Calculated properties

formula; symmetry; system; lab value; theory; remark; result
Al3AsSb2; #156; -; -; GGA-PBEsol; without LO-TO splitting; maximum zone-center phonon frequency (no LO-TO splitting) 354 1/cm
USOCl2; #160; -; -; HSE06+D3(BJ); -; effective mass of electrons 4.53 m_0
Sr5Se4S; #139; conduction-band electrons; -; r²SCAN+SOC; -; "S at carrier concentration 1e+18 cm⁻³ and T = 600 K -580 μV/K; S at carrier concentration 1e+19 cm⁻³ and T = 600 K -383 μV/K; S at carrier concentration 1e+20 cm⁻³ and T = 600 K -194 μV/K; S at carrier concentration 1e+21 cm⁻³ and T = 600 K -60 μV/K"
NdRuAsO; #129; conduction-band electrons; -; HSE; -; "S at carrier concentration 1e+18 cm⁻³ and T = 300 K 1 μV/K; S at carrier concentration 1e+19 cm⁻³ and T = 300 K 1 μV/K; S at carrier concentration 1e+20 cm⁻³ and T = 300 K 1 μV/K; S at carrier concentration 1e+21 cm⁻³ and T = 300 K 3 μV/K"
Ba2CaRuS6; I4/m; -; -; SevenNet-l3i5 (machine-learned potential); -; B0 53 GPa
4H-SiC; #186; magnesium-oxygen pair (Mg_Si–O_i); -; r²SCAN; -; "pairing energy ((Mg_Si–O_i)^1+ formed from Mg_Si^0 + O_i^1+, positive if bound) 1.71 eV; pairing energy ((Mg_Si–O_i)^0 formed from Mg_Si^0 + O_i^0, positive if bound) 1.69 eV; pairing energy ((Mg_Si–O_i)^1- formed from Mg_Si^1- + O_i^0, positive if bound) 1.47 eV; pairing energy ((Mg_Si–O_i)^2- formed from Mg_Si^2- + O_i^0, positive if bound) 0.34 eV"
Y2NiN; Cmcm; (130) surface, no spin; -; r²SCAN; -; specific surface energy 1.46 J/m²
(010)-oriented K2ZnCl4 surface; #33; outermost layer K, subsurface 2 Cl; -; r²SCAN+rVV10; -; tensile surface stress τ averaged over in-plane directions 0.0 N/m
In3AsSe6; #2; selenium on the indium site, most favourable growth environment for this defect, position 2i, (x, y, z) = (0.35, 0.64, 0.64); -; r²SCAN+rVV10 with HSE06 band edges; -; "E_f(q = +1, EF = E_VBM) 0.40 eV; E_f(q = 0, EF = E_VBM) 1.25 eV; E_f(q = -1, EF = E_VBM) 1.73 eV"
Hf2ZrGeO8; #121; -; -; GGA-PBEsol; -; "lowest optical-branch frequency at the BZ center (negative for an imaginary mode) 90.35 1/cm; κl,avg (300 K) 3.145 W/m-K; κ_lat ⊥ c at 300 K 3.411 W/m-K; κL along the c axis at 300 K 2.614 W/m-K; κl,avg (300 K, no isotope scattering) 3.155 W/m-K"
Y2Pt4ZnAl3; P-4m2; -; -; r²SCAN; -; "first-neighbor distance r(Pt–Al) 2.45 Å; first-neighbor distance r(Pt–Zn) 2.56 Å; first-neighbor distance r(Y–Pt) 3.10 Å"
P4/nmm SnO(001) on P-4m2 Si3Ge(110) [diamond structure (100)]; -; -; -; r²SCAN+rVV10 with HSE06 band edges; -; "valence band offset (SnO relative to Si3Ge) 0.08 eV; conduction band offset (SnO relative to Si3Ge) -0.50 eV"
NdBO3(011) (Pnma) with a ZnAl2O4(111) (Fd-3m) overlayer; -; -; -; r²SCAN+rVV10 with HSE06 band edges; 4f levels left out; "valence band offset (ZnAl2O4 relative to NdBO3) 0.694 eV; conduction band offset (ZnAl2O4 relative to NdBO3) 0.310 eV"
NbRhCo2Ni2; #44; -; -; r²SCAN; -; V/N 12.2 Å3/atom
CaInAlCl5F; #1; -; -; LDA; -; effective mass of electrons 0.87 m_0
TaIr2Ge2; #58; -; -; r²SCAN; -; ρλ figure of merit along the worst transport axis 129 ×10⁻¹⁶ Ω m²
Rb2PbSe2O8; R-3m; -; -; HSE; -; B0 36 GPa
EuRh(PO4)2; #12; -; -; r²SCAN; -; spin polarization of the current -84 %
SrScCuSSe2; #63; -; -; GGA-PBEsol; -; effective mass of electrons 0.62 m_0
CrPd5Cu2; #139; lattice parameters set to CrNi5Cu2 values; -; r²SCAN; -; "transverse wave speed cT in a polycrystalline solid 3.393 km/s; Debye temperature ΘD from the average sound velocity 512.7 K"
YPt3(110) (Pm-3m)/BeS(110) (F-43m) stack; -; -; -; r²SCAN+rVV10; -; "minimum distance across the interface d_min 2.25 Å; potential step due to the interface dipole -0.01 eV"
NbIr; #51; -; "NbIr (L1_0, P4/mmm): Young's modulus = 268 GPa, density = 15.2 g/cm³; NbIr (CuAu type, P4/mmm): bulk modulus = 301 GPa"; r²SCAN; -; "shear modulus G 92.7 GPa; E-modulus 250 GPa; Poisson's ratio ν 0.35; density ρ 14.9 g cm⁻³; bulk modulus 272 GPa; Ranganathan–Ostoja-Starzewski anisotropy index 0.53"
RbCdNpTe3; #11; -; -; r²SCAN+rVV10; -; "hole mass along the b-axis 0.27 m_0; hole mass 2° off [101] 12 m_0"
melt-quenched amorphous 81SiO2·16.1Nb2O5·3La2O3; -; -; -; r²SCAN+rVV10; "a learned potential made the glass; the cells have voids"; "constant-volume specific heat (harmonic approximation, 500 K) 0.745 J/(g K); constant-volume specific heat (harmonic approximation, 600 K) 0.788 J/(g K)"
Sn6PbSi3; #160; -; -; HSE; -; calculated bandgap energy 0.00 eV
RbCaBr3; #62; -; -; r²SCAN+rVV10; -; "phonon contribution to the Helmholtz free energy (T = 50 K) 17 meV/atom; phonon contribution to the Helmholtz free energy (T = 100 K) 8 meV/atom; phonon contribution to the Helmholtz free energy (T = 200 K) -25 meV/atom; phonon contribution to the Helmholtz free energy (T = 298 K) -69 meV/atom; phonon contribution to the Helmholtz free energy (T = 600 K) -250 meV/atom; phonon contribution to the Helmholtz free energy (T = 1000 K) -548 meV/atom"
IrO2(110) (P42/mnm) on a NaI(100) (Fm-3m) substrate; -; -; -; r²SCAN+rVV10 with HSE06 band edges; this method failed a lab check: a barrier's change between two metals on one substrate; "n-type SBH 2.58 eV; p-type SBH 1.89 eV"
Ba4MgSi2N6; #70; -; -; r²SCAN; -; "Si a-axis RMS displacement at 298 K 0.071 Å; rms displacement of Si along the b axis at 298 K 0.081 Å; rms vibrational amplitude of silicon in the c direction at 298 K 0.076 Å; N a-axis RMS displacement at 298 K 0.085 Å; rms displacement of N along the b axis at 298 K 0.115 Å; rms vibrational amplitude of nitrogen in the c direction at 298 K 0.109 Å"
TmPtSn; #189; -; -; r²SCAN; -; "optical reflectivity R at 450 nm 41 %; optical reflectivity R at 550 nm 47 %; optical reflectivity R at 633 nm 54 %; optical reflectivity R at 650 nm 54 %"
Na2ZnGeS4; I-4; -; -; r²SCAN; -; calculated bandgap energy 3.07 eV
LaPt2Ge2; #139; lattice parameters set to LaNi2Ge2 values; unstrained LaPt2Ge2 (P21/c): band gap = 0 eV (a metal, no gap); r²SCAN+rVV10+SOC; -; calculated bandgap energy 0.00 eV
WRu2Co; #25; -; -; LDA; doubtful: it includes the strain energy of another functional's geometry; formation energy -0.04 eV atom⁻¹